Computed values

| Compound | Space group | Method | Remark | Absorption threshold for vertical transitions at α = 1 μm⁻¹ [eV] | Calculated E_onset − E_g [eV] | Absorption threshold for vertical transitions at α = 10 μm⁻¹ [eV] | Linear absorption coefficient (direct transitions, 589 nm) [per μm] | Theoretical maximum power conversion efficiency of a 0.5 μm thick solar cell from direct absorption [%] |
|---|---|---|---|---|---|---|---|---|
| potassium gadolinium chloride K₃GdCl₆ | #148 | r2SCAN+rVV10 shifted to the HSE06 gap | - | 6.64 | 0.04 | 6.70 | 0.00 | 0.0 |
| Na₂Fe(SO₄)₂·4H₂O | #14 | r2SCAN+U shifted to the HSE06 gap | - | 6.29 | 1.94 | 7.27 | 0.00 | 0.0 |
| NaTl(BH₄)₂ | #166 | r2SCAN shifted to the HSE06 gap | - | 5.80 | 0.81 | 5.91 | 0.00 | 0.0 |
| K3TbSi3O8(OH)2 | Pnma | r2SCAN shifted to the HSE06 gap | 4f levels left out | 7.09 | 0.59 | 8.20 | 0.00 | 0.0 |
| CsNp(SO₄)₂ | #14 | r2SCAN shifted to the HSE06 gap | - | 4.25 | 0.15 | 6.22 | 0.00 | 0.0 |
| rubidium cerium indium iodide RbCeIn₂I₆ | #146 | r2SCAN+U shifted to the HSE06 gap | - | 3.35 | 0.38 | 4.52 | 0.00 | 1.2 |
| C2H7MnO8P | P21/c | r2SCAN+U+rVV10 shifted to the HSE06 gap | - | 5.49 | 0.04 | 6.78 | 0.00 | 0.0 |
| sodium iridium hydride Na₃IrH₆ | #62 | r2SCAN shifted to the HSE06 gap | - | 4.96 | 0.30 | 5.73 | 0.00 | 0.0 |